Calculated properties

the RPA on formation and cohesion (on r²SCAN's orbitals) gives CuNb2CS2 in P3m1 a RPA cohesive energy of 5.80 eV atom⁻¹ and a RPA-calculated E_form of -0.85 eV atom⁻¹.

the RPA on formation and cohesion (on r²SCAN's orbitals) gives BiScO₄ in No. 13 a RPA cohesive energy of 4.86 eV atom⁻¹ and a RPA-calculated E_form of -2.15 eV atom⁻¹.

the RPA on formation and cohesion (on r²SCAN's orbitals) predicts that MgZnSeS in No. 156 has a RPA cohesive energy of 3.19 eV atom⁻¹ and a RPA-calculated E_form of -1.294 eV atom⁻¹.

the RPA on formation and cohesion (on r²SCAN's orbitals) predicts that silicon monoselenide in No. 36 has a RPA cohesive energy of 3.77 eV atom⁻¹ and a RPA-calculated E_form of -0.35 eV atom⁻¹.